DFT results

- HfNb (space group P2$_1$/m, no. 11): r2SCAN meta-GGA reflectance (450 nm) 47 %, reflectance (550 nm) 52 %, reflectance (633 nm) 63 %, reflectance (650 nm) 65 %
- Mn$_2$FeGa (space group Fm$\bar{3}$m, no. 225): r2SCAN meta-GGA mean Bader basin volume (Mn) 12.2 Å³, mean Bader basin volume (Fe) 13.5 Å³, mean Bader basin volume (Ga) 15.0 Å³